Calculated properties

ZrIr6Al (P4/mmm, tetragonal); r2SCAN+SOC; volume of the conventional unit cell 118.3 Å³; number of formula units Z 1; volume per atom 14.79 Å³
ErMn2Ge2 (I4/mmm, tetragonal); r2SCAN; volume of the conventional unit cell (10 atoms) 177.4 Å³